trigonal MgZr2N3 (P-3m1) | r2SCAN | phonon-limited resistivity at room temperature along the most conductive direction (r2SCAN): 49.03 μΩ cm | resistivity anisotropy ρ_max/ρ_min (r2SCAN): 3.70 | ρ_ph(77 K) from Ziman's formula with r2SCAN: 8.06 μΩ cm | phonon-limited (1/ρ)(dρ/dT) at room temperature: 0.401 % per K | r2SCAN Drude scattering time τ at room temperature: 3.9 fs | Drude plasma frequency calculated with r2SCAN: 4.39 eV